HfTe₄ [P4/mcc, no. 124] by r²SCAN+rVV10 → volume of the conventional unit cell (10 atoms) 313.0 Å³, volume per atom 31.30 Å³
In₃AsP₂ [Imm2, no. 44] by r²SCAN+rVV10 → volume of the conventional unit cell (12 atoms) 316.0 Å³
AlGaPAs [P3m1, no. 156] by PBEsol+D3(BJ) → volume of the conventional unit cell (4 atoms) 84.70 Å³, volume per atom 21.18 Å³
H₂HgNCl [Pmma, no. 51] by LDA → volume of the conventional unit cell 137.9 Å³, number of atoms in the cell 10
HgSr₂As₂ [Cmc2₁, no. 36] by r²SCAN+rVV10 → volume of the conventional unit cell (20 atoms) 567.6 Å³, volume per atom 28.38 Å³
Sn₂Fe₆B [P-62m, no. 189] by r2SCAN → volume of the conventional unit cell (9 atoms) 119.2 Å³, volume per atom 13.25 Å³
In5NP4 [R3m] by PBE → volume of the conventional unit cell (hexagonal axes) 728.9 Å³, number of atoms in the cell 30
BaSi [Cmcm, no. 63] by r²SCAN+rVV10 → volume of the conventional unit cell 248.6 Å³, number of atoms in the cell 8, volume per atom 31.08 Å³
NbS [F-43m] by WC → volume of the conventional unit cell 161.2 Å³, number of formula units Z 4, volume per atom 20.15 Å³
Mo₃CP [Cmcm, no. 63] by r2SCAN → volume of the conventional unit cell 255.4 Å³, number of atoms in the cell 20, volume per atom 12.77 Å³
ZnCd₃SeTe₃ [P3m1, no. 156] by Stillinger-Weber (force field) → volume of the conventional unit cell 247.0 Å³, number of formula units Z 1
MgP₂ [I4₁22, no. 98] by r2SCAN → volume of the conventional unit cell 257.5 Å³, number of atoms in the cell 12, volume per atom 21.46 Å³
GaBi3 [Pm-3m] by r²SCAN+rVV10 → volume of the conventional unit cell 114.4 Å³, number of atoms in the cell 4
Bi₂CuRb₂Cs₃ [R-3m, no. 166] by PET-OMat-S (machine-learned potential) → volume of the conventional unit cell (hexagonal axes, 24 atoms) 1106 Å³
LaInS2 [Pmma] by HSE06 → volume of the conventional unit cell 203.1 Å³, number of formula units Z 2, volume per atom 25.38 Å³
SrN [C2/m, no. 12] by r2SCAN → volume of the conventional unit cell 339.5 Å³, number of formula units Z 8